First-principles data

1. monoclinic Tl$_{2}$Mn$_{2}$TiTe$_{6}$ (C2/m): r2SCAN+rVV10 energy above the convex hull 47 meV per atom, cohesion energy 3.37 eV atom⁻¹, N(E$_{F}$) 0.42 per eV per atom, bare Sommerfeld coefficient 11.0 mJ/(mol K²), volumetric mass density 6.70 g cm⁻³, formation energy with SOC -0.479 eV atom⁻¹
2. rhombohedral Ba$_{2}$PtZn$_{6}$Al (R-3m): r2SCAN meta-GGA energy above the convex hull 89 meV per atom, cohesion energy 2.58 eV atom⁻¹, N(E$_{F}$) 0.43 per eV per atom, bare Sommerfeld coefficient 10.1 mJ/(mol K²), volumetric mass density 6.55 g cm⁻³, formation energy with SOC -0.363 eV atom⁻¹
3. monoclinic CuMo$_{6}$Te$_{6}$ (C2): r2SCAN+rVV10 energy above the convex hull 0.0 meV per atom, cohesion energy 4.48 eV atom⁻¹, N(E$_{F}$) 0.31 per eV per atom, bare Sommerfeld coefficient 9.5 mJ/(mol K²), volumetric mass density 7.27 g cm⁻³, formation energy with SOC -0.231 eV atom⁻¹
4. rhombohedral PdPtCuAg (R3m): r2SCAN meta-GGA energy above the convex hull 39 meV per atom, cohesion energy 4.23 eV atom⁻¹, N(E$_{F}$) 0.42 per eV per atom, bare Sommerfeld coefficient 3.96 mJ/(mol K²), volumetric mass density 13.3 g cm⁻³, formation energy with SOC -0.086 eV atom⁻¹
5. monoclinic Zr$_{2}$Cr$_{3}$Fe (C2/m): r2SCAN meta-GGA energy above the convex hull 124 meV per atom, cohesion energy 4.34 eV atom⁻¹, N(E$_{F}$) 0.67 per eV per atom, bare Sommerfeld coefficient 9.48 mJ/(mol K²), volumetric mass density 6.72 g cm⁻³
6. tetragonal Y$_{3}$ScAg$_{4}$ (P4/mmm): r2SCAN meta-GGA energy above the convex hull 8 meV per atom, cohesion energy 3.78 eV atom⁻¹, N(E$_{F}$) 0.59 per eV per atom, bare Sommerfeld coefficient 11.20 mJ/(mol K²), volumetric mass density 6.76 g cm⁻³
7. Sr2ZnPtO6 (P21/c): r2SCAN meta-GGA energy above the convex hull 32 meV per atom, cohesion energy 4.58 eV atom⁻¹, N(E$_{F}$) 0.38 per eV per atom, bare Sommerfeld coefficient 8.9 mJ/(mol K²), volumetric mass density 7.11 g cm⁻³, formation energy with SOC -1.825 eV atom⁻¹
8. Li2Sr6Cd (Fmmm): r2SCAN meta-GGA energy above the convex hull 12 meV per atom, cohesion energy 1.74 eV atom⁻¹, N(E$_{F}$) 0.86 per eV per atom, bare Sommerfeld coefficient 18.18 mJ/(mol K²), volumetric mass density 2.80 g cm⁻³
9. monoclinic Ca$_{2}$PdAlO$_{6}$ (P2$_{1}$/c): r2SCAN meta-GGA energy above the convex hull 75 meV per atom, cohesion energy 5.15 eV atom⁻¹, N(E$_{F}$) 0.54 per eV per atom, bare Sommerfeld coefficient 12.7 mJ/(mol K²), volumetric mass density 4.79 g cm⁻³
10. orthorhombic Ti$_{12}$PtSn$_{3}$ (Pmmm): r2SCAN meta-GGA energy above the convex hull 10 meV per atom, cohesion energy 4.90 eV atom⁻¹, N(E$_{F}$) 0.76 per eV per atom, bare Sommerfeld coefficient 28.5 mJ/(mol K²), volumetric mass density 6.71 g cm⁻³, formation energy with SOC -0.423 eV atom⁻¹
11. tetragonal Mg$_{2}$FeNi$_{5}$B$_{2}$ (P4/mbm): r2SCAN meta-GGA energy above the convex hull 45 meV per atom, cohesion energy 4.63 eV atom⁻¹, N(E$_{F}$) 0.48 per eV per atom, bare Sommerfeld coefficient 11.4 mJ/(mol K²), volumetric mass density 6.43 g cm⁻³
12. monoclinic Ba$_{2}$ZnSnN (P2$_{1}$/m): r2SCAN+rVV10 energy above the convex hull 41 meV per atom, cohesion energy 3.54 eV atom⁻¹, N(E$_{F}$) 0.32 per eV per atom, bare Sommerfeld coefficient 3.75 mJ/(mol K²), volumetric mass density 5.45 g cm⁻³, formation energy with SOC -0.660 eV atom⁻¹
13. hexagonal Gd$_{5}$CuBi$_{3}$ (P6$_{3}$/mcm): r2SCAN+rVV10 energy above the convex hull 0.0 meV per atom, cohesion energy 4.53 eV atom⁻¹, N(E$_{F}$) 0.36 per eV per atom, bare Sommerfeld coefficient 7.65 mJ/(mol K²), volumetric mass density 10.03 g cm⁻³, formation energy with SOC -0.821 eV atom⁻¹
14. VMnRu4Si2 (R-3m): r2SCAN meta-GGA energy above the convex hull 0.0 meV per atom, cohesion energy 5.93 eV atom⁻¹, N(E$_{F}$) 0.34 per eV per atom, bare Sommerfeld coefficient 6.40 mJ/(mol K²), volumetric mass density 9.17 g cm⁻³
15. orthorhombic MgAu$_{2}$Ga$_{3}$ (Immm): r2SCAN meta-GGA energy above the convex hull 47 meV per atom, cohesion energy 3.13 eV atom⁻¹, N(E$_{F}$) 0.26 per eV per atom, bare Sommerfeld coefficient 3.60 mJ/(mol K²), volumetric mass density 9.55 g cm⁻³, formation energy with SOC -0.308 eV atom⁻¹
16. tetragonal ReO$_{2}$Br$_{2}$ (I4/mmm): r2SCAN+rVV10 energy above the convex hull 0.0 meV per atom, cohesion energy 4.46 eV atom⁻¹, N(E$_{F}$) 0.43 per eV per atom, bare Sommerfeld coefficient 5.00 mJ/(mol K²), volumetric mass density 5.98 g cm⁻³, formation energy with SOC -1.116 eV atom⁻¹